Calculated properties

Ta3Fe2 (space group P4/mmm); r²SCAN; theoretical band-gap energy (incl. SOC): 0.00 eV
CoMn2FeN4 (space group I-4); r²SCAN; theoretical E_gap: 0.00 eV
Lu(NO3)(OH)2 (space group P21); r²SCAN; r²SCAN bandgap excluding SOC: 4.13 eV
monoclinic zirconium oxide (space group P21/c), C(O)-Ca(Zr) pair; HSE06 (remark: the host may rearrange around C_O–Ca_Zr(+2)); (4+/2+) CTL above the VBM: 2.82 eV; (4+/2+) CTL below the CBM: 2.39 eV